- PuBr3-type americium tribromide: r2SCAN+rVV10 site moments (Am) 5.89 μB
- Hf₄CoZn₃ (P4/mmm): r2SCAN site moments (Co) 1.58 μB
- Na₂YUTe₄ (P2/m): r2SCAN+rVV10 site moments (U) 2.80 μB
- Ag₃NpI₂Cl₆ (C2/m): r2SCAN+rVV10 site moments (Np) 2.84 μB, site moments (I) -0.11 μB